r²SCAN run on Ni2Y3Ge7 (Cmmm, No. 65) finished: C_abs/V of a small sphere in water (400–700 nm) = 14 μm²/μm³, C_abs/V of a small sphere in water (700–1350 nm) = 3.7 μm²/μm³